CaAsO2Cl [P21/m]; r²SCAN; unit cell volume (Z = 2): 179.1 Å³; volume per atom: 17.91 Å³
Sc4BAs2 [I4/mmm, no. 139]; r²SCAN; unit cell volume (Z = 2): 275.6 Å³